Simulation summary

LiEuLuSe3 (space group C2/m), 151Eu Mössbauer spectrum by r²SCAN -> isomer shift at Eu nuclei (EuF3 standard) -12.3 mm/s, Eu quadrupole coupling constant 7.37 mm/s, Eu-site Vzz 5.86 ×10²¹ V/m², europium electric field gradient (EFG) asymmetry parameter 0.11
EuCo2As2 (space group I4/mmm), 151Eu Mössbauer effect by r²SCAN -> isomer shift at Eu nuclei (EuF3 standard) -9.3 mm/s, Eu quadrupole coupling constant -5.36 mm/s, Eu-site Vzz -4.26 ×10²¹ V/m², europium electric field gradient (EFG) asymmetry parameter 0.00
EuYAl6(BO3)8 (space group C2), 151Eu Mössbauer effect by r²SCAN -> isomer shift at Eu nuclei (EuF3 standard) 1.2 mm/s